DFT results

| Formula | Space group | Method | Remark | Result |
|---|---|---|---|---|
| gamma-MoC | - | GGA-PBE | - | volume of the unit cell 20.75 Å³; number of formula units Z 1 |
| Cd3Se4 | P-421m | r2SCAN+rVV10 | - | unit cell volume 371.3 Å³; number of atoms in the cell 14 |
| IrPb | P63/mmc | r²SCAN | - | unit cell volume 84.41 Å³; number of atoms in the cell 4 |
| hafnium titanium tantalum nitride (HfTiTa2N4) | P2/m | GGA-PBEsol | - | volume of the unit cell 83.42 Å³; number of formula units Z 1 |
| neodymium palladium silicide (NdPd2Si2) | I4/mmm | SevenNet-0 (machine-learned potential) | - | unit cell volume (Z = 2) 179.7 Å³ |
| Fe4B3 | C2/c | PET-OMat-S (machine-learned potential) | - | cell volume (28 atoms) 239.6 Å³ |
| antiferroelectric orthorhombic NbNaO3 | Pbcm | r²SCAN | - | unit-cell volume (Z = 8) 474.4 Å³ |
| tungsten tin telluride (WSnTe4) | P3m1 | rVV10 | - | unit cell volume (6 atoms) 181.5 Å³; volume per atom 30.25 Å³ |
| lanthanum silver silicide (LaAg3Si2) | Cmmm | r²SCAN | - | volume of the conventional unit cell 232.6 Å³; number of atoms in the cell 12 |
| Ga2PAs | R-3m | PET-OMat-S (machine-learned potential) | - | conventional cell volume (hexagonal axes) 220.4 Å³; number of formula units Z 3; volume per atom 18.37 Å³ |
| aluminum hafnium niobium oxide (AlHf2NbO8) | Cmm2 | GGA-PBEsol | - | cell volume V (24 atoms) 271.8 Å³; volume per atom 11.32 Å³ |
| ilmenite-type SnMgO3 | - | GGA-PBEsol | - | volume of the unit cell (hexagonal axes) 340.6 Å³; number of formula units Z 6 |
| sodium strontium molybdenum oxide (Na3Sr2MoO6) | C2/m | r2SCAN+U | - | conventional cell volume (24 atoms) 339.6 Å³; volume per atom 14.15 Å³ |
| lithium mercury tin telluride (Li2HgSnTe4) | I-42m | r²SCAN | - | conventional cell volume (Z = 2) 528.0 Å³; volume per atom 33.00 Å³ |
| TlCu2TaS4 | Ama2 | r2SCAN+rVV10 | - | unit-cell volume (Z = 4) 721.9 Å³ |
| lanthanum tungsten oxide (La2W2O9) | P-1 | r²SCAN | - | unit cell volume 350.7 Å³; number of formula units Z 2; volume per atom 13.49 Å³ |
| indium aluminum antimonide (In3AlSb4) | Cm | PET-OMAD-S (machine-learned potential) | - | unit-cell volume 530.3 Å³; number of formula units Z 2; volume per atom 33.14 Å³ |
| W10Ge10Si9 | I4/mmm | r²SCAN | - | cell volume V 868.3 Å³; number of formula units Z 2 |
| CoAgCuCa2O2S2 | I-4m2 | MACE-MPA-0 (machine-learned potential) | doubtful: it relaxed to a cell whose proportions differ from the given one's by over 8% | volume of the unit cell 275.7 Å³; number of formula units Z 2; volume per atom 15.32 Å³ |
| Hg3Sb2Se3 | R3m | r2SCAN+D4 | - | volume of the conventional unit cell (hexagonal axes) 717.8 Å³; number of formula units Z 3 |
| GeSiO4 | C2/m | rigid-ion Morse (force field) | doubtful: it relaxed to a cell whose proportions differ from the given one's by over 8% | cell volume 232.1 Å³; number of formula units Z 4 |
| intermetallic ZrNb2 | Fd-3m | WC | - | volume of the unit cell 470.8 Å³; number of atoms in the cell 24 |
| KTP-type TlTiO5P | - | RPBE | - | cell volume 960.0 Å³; number of atoms in the cell 64; volume per atom 15.00 Å³ |
| Ba3SSe2 | Immm | r²SCAN | - | unit cell volume 425.6 Å³; number of formula units Z 2 |
| Zr2TiFe3Si3 | Ima2 | r²SCAN | - | unit cell volume 526.7 Å³; number of atoms in the cell 36; volume per atom 14.63 Å³ |
| NaHoF4 | P4/nbm | r2SCAN0 | - | cell volume 153.1 Å³; number of atoms in the cell 12 |
| TaRuRhAl | P4mm | GGA-PBEsol | - | volume of the conventional unit cell 57.43 Å³; number of atoms in the cell 4; volume per atom 14.36 Å³ |
| tin magnesium oxide (SnMgO2) | P4/nmm | LDA | - | unit cell volume 113.7 Å³; number of atoms in the cell 8 |
| ScCuTi2O6 | I-42m | r²SCAN | - | volume of the conventional unit cell 210.2 Å³; number of formula units Z 2 |
| TiCd2Se2S2 | Fmm2 | PET-OMAD-S (machine-learned potential) | - | unit cell volume 736.7 Å³; number of atoms in the cell 28; volume per atom 26.31 Å³ |
| Zr5Te6 | P-3m1 | r²SCAN | - | unit-cell volume 864.6 Å³; number of atoms in the cell 33; volume per atom 26.20 Å³ |
| GaLiSeS | I212121 | HSE | - | conventional cell volume (Z = 4) 346.1 Å³ |